| formula | symmetry | case | functional | result |
|---|---|---|---|---|
| CoMn3Ta2 | #166 | - | r2SCAN | (ρλ)_max (worst transport axis) 19.2 ×10⁻¹⁶ Ω m²; transport spin polarization Pt -11 % |
| Y2GeO7C | #2 | electrons in the conduction band | r2SCAN + SOC | Seebeck coefficient S at T = 600 K and doping concentration 1e+18 cm⁻³ -539 μV/K; Seebeck coefficient S at T = 600 K and doping concentration 1e+19 cm⁻³ -343 μV/K; Seebeck coefficient S at T = 600 K and doping concentration 1e+20 cm⁻³ -166 μV/K; Seebeck coefficient S at T = 600 K and doping concentration 1e+21 cm⁻³ -70 μV/K |